First-principles data

[r2SCAN] Ti2ON2 (space group P1, No. 1): elastic stiffness C45 = -2.7 GPa, elastic stiffness C46 = -1.2 GPa, elastic stiffness C56 = 0.8 GPa
[r²SCAN+rVV10] C2HCl5 (space group P21/c, No. 14): me* (DOS) = 2.6 m_e, Nc at 300 K = 1e+20 per cm³, CB1–CB2 separation = 0.07 eV, valence-band hole effective mass = 3.1 m_e, hole density-of-states effective mass = 5.4 m_e, valence band effective density of states Nv at 300 K = 3.2e+20 per cm³